First-principles data

Zr5SiBi3 in P63/mcm by PBEsol, quasi-harmonic to first order, at constant pressure, with the electrons' part, if any => Cp at room temperature (PBEsol) 219.6 J/(mol K)
Na3KH4 in Pm-3m by PBEsol (remark: doubtful) => average linear CTE at room temperature 45.83 ppm/K, average Grüneisen parameter at room temperature 1.497, Cp (300 K) 157.12 J/(mol K), 298.15 K entropy 182.64 J/(mol K)
RbBi2 in Fd-3m by PBEsol => lowest ω_opt(Γ) (< 0 if imaginary) 46.75 1/cm, average linear CTE at room temperature 24.93 ppm/K, average Grüneisen parameter at room temperature 2.190, Cp (300 K) 78.96 J/(mol K), 298.15 K entropy 175.38 J/(mol K)
CaHSeI in Ima2 by r2SCAN, quasi-harmonic to first order, at constant pressure, with the electrons' part, if any => heat capacity at constant pressure at room temperature (r2SCAN) 87.2 J/(mol K)
Pa2SrO6 in Immm by r2SCAN, harmonic, at constant volume => lattice specific heat at 298 K in the harmonic approximation (r2SCAN) 180.9 J/(mol K)
LuLiCs2Br6 in Fm-3m by PBEsol, harmonic => upper edge of the PBEsol phonon spectrum 240 1/cm, GGA-PBEsol frequency of the leading phonon instability (negative, 0 if absent) 0 1/cm, PBEsol frequency of the lowest zone-center optical mode (imaginary given as negative) 20 1/cm, constant-volume heat capacity at 298 K (PBEsol, harmonic approximation) 244 J/(mol K), DFT-PBEsol octahedral libration (tilt) frequency (imaginary values given as negative) 20 1/cm
Au2Na in Fd-3m by PBEsol => lowest ω_opt(Γ) (< 0 if imaginary) 59.82 1/cm, average linear CTE at room temperature 15.36 ppm/K, average Grüneisen parameter at room temperature 1.965, Cp (300 K) 75.45 J/(mol K), 298.15 K entropy 131.64 J/(mol K)
CsRb4F5 in C2/m by PET-MAD, harmonic (on a structure that the potential relaxed and DFT didn't) => edge ratio ν_high/ν_low of the lowest-lying vibrational band gap predicted by an ML potential (1 for a gapless spectrum) 1.14, vibrational zero-point energy calculated with a machine learning force field 23.6 meV/atom, S_vib (298 K, MLIP) 412 J/(mol K), harmonic heat capacity at 298 K by a learned potential 240 J/(mol K)
rock-salt YSe in Fm-3m by PBEsol => average linear CTE at room temperature 12.48 ppm/K, average Grüneisen parameter at room temperature 1.875, Cp (300 K) 49.48 J/(mol K), 298.15 K entropy 75.52 J/(mol K)
CdCu6O8 in Fm-3m, double counting: following, kelvin: 600 by PBEsol+DMFT at 600 K => DMFT magnetic-ion character of the band-edge states (lesser of the two edge values, 0 if there is no gap or a broad band defines it) 0.0 %, electronic heat capacity coefficient by DMFT 42 mJ/(mol K²)
CuAu-ordered GaInSb2 by PBEsol => average linear CTE at room temperature 6.055 ppm/K, average Grüneisen parameter at room temperature 0.670, Cp (300 K) 96.40 J/(mol K), 298.15 K entropy 166.84 J/(mol K)
CdTe in Cmc21 by PBEsol => average linear CTE at room temperature 3.958 ppm/K, average Grüneisen parameter at room temperature 0.416, Cp (300 K) 48.78 J/(mol K), 298.15 K entropy 95.80 J/(mol K); vs measured: CdTe (F-43m): linear thermal expansion coefficient 4.9 10⁻⁶/K (300 K), standard entropy 100 J/(mol K) (single crystal, 298 K); CdTe (zincblende, F-43m): Grüneisen parameter -0.85 (low-temperature limit, from thermal expansion), heat capacity 50.64 J/(mol K)
Zn5Ca in P6/mmm by PBEsol => lowest ω_opt(Γ) (< 0 if imaginary) 74.89 1/cm, average linear CTE at room temperature 20.63 ppm/K, basal-plane linear expansion coefficient α⊥ at room temperature 23.66 ppm/K, c-axis coefficient of thermal expansion (CTE) at room temperature 14.59 ppm/K, average Grüneisen parameter at room temperature 1.867, Cp (300 K) 150.00 J/(mol K)
NiAl in R-3m by PET-OMAD-S (machine-learned potential) => 298.15 K entropy 52.74 J/(mol K); vs measured: NiAl (cubic, Pm-3m): standard entropy 54.1 J/(mol K) (298 K)
ZnTe in F-43m by PBEsol => average linear CTE at room temperature 8.202 ppm/K, average Grüneisen parameter at room temperature 0.873, Cp (300 K) 48.38 J/(mol K), 298.15 K entropy 81.78 J/(mol K); vs measured: linear thermal expansion coefficient 8.19 10⁻⁶/K (sphalerite, 300 K), Grüneisen parameter 0.07 (zincblende, low-temperature limit, from thermal expansion), heat capacity 49.7 J/(mol K) (zincblende, 298 K), standard entropy 77.8 J/(mol K) (zincblende, 298 K)
PbPdHo in P-62m by r2SCAN, quasi-harmonic to first order, at constant pressure, with the electrons' part, if any => heat capacity at constant pressure at room temperature (r2SCAN) 76.2 J/(mol K)